{"compound": "RbMo₄O₁₂", "space_group": "C2/m, no. 12", "method": "r2SCAN+rVV10", "unit cell volume [Å³]": 523.9, "number of formula units Z": 2}
{"compound": "Ca₂Tl₂S₂BrCl", "space_group": "Pm, no. 6", "method": "r2SCAN+rVV10", "conventional cell volume (8 atoms) [Å³]": 226.9}
{"compound": "Pt4Sb", "space_group": "I4/m", "method": "LAK", "unit cell volume [Å³]": 173.3, "number of atoms in the cell": 10}
{"compound": "Hf₃ScGe₄Sb₄", "space_group": "Amm2, no. 38", "method": "GGA-PBEsol", "unit cell volume [Å³]": 487.7, "number of atoms in the cell": 24}
{"compound": "Mg4CrS5", "space_group": "C2/m", "method": "r²SCAN", "unit-cell volume (Z = 2) [Å³]": 347.6}
{"compound": "MgNi4P2", "space_group": "R-3m", "method": "PET-OMat-S (machine-learned potential)", "cell volume V (hexagonal axes, Z = 3) [Å³]": 267.4}
{"compound": "KTlH₂Cl₄", "space_group": "I422, no. 97", "method": "vdW-DF2", "conventional cell volume [Å³]": 416.8, "number of atoms in the cell": 16}
{"compound": "Li₂Au₃F₆", "space_group": "C2/m, no. 12", "method": "GGA-PBE", "volume of the unit cell (22 atoms) [Å³]": 325.2}